DFT results

Calculations on InGaN2 (Cm) with GGA-PBE yield a unit cell volume (16 atoms) of 221.3 Å³.

With rev-vdW-DF2, we obtain for rock-salt CsCl a unit cell volume (8 atoms) of 333.3 Å³.

Calculations on BaRhIrSn₂ (P4/nmm) with r²SCAN yield a unit cell volume of 233.2 Å³ and a number of formula units Z of 2.

With MACE-MPA-0 (machine-learned potential), we obtain for Hg₇Se₄Te₃ (R3m) a unit cell volume (hexagonal axes) of 1122 Å³, a number of formula units Z of 3 and a volume per atom of 26.72 Å³.